First-principles data

Co4Pd5 in I4/mmm, #139, (301) slab | r²SCAN (remark: on (301), O next to Co, H to Pd) | r2SCAN activation energy for dissociation of adsorbed H2O: 0.84 eV | r2SCAN H2O(g) dissociative chemisorption barrier: 0.26 eV | transition-state energy ETS for dissociative adsorption of H2O (r²SCAN): 0.263 eV